Compound, Space group, Functional, Result
Zr3Fe, "C2/m, monoclinic", DFT (r2SCAN), elastic constant (C44) 36.8 GPa; elastic constant (C55) 25.5 GPa; elastic constant (C66) 36.8 GPa; elastic constant (C15) -0.9 GPa; elastic constant (C25) 2.6 GPa; elastic constant (C35) -0.4 GPa
C2H8Br3CdN, "P2_1/c, monoclinic", r2SCAN+rVV10, energy above hull 58 meV/atom; cohesive energy 3.46 eV/atom; density 3.24 g/cm³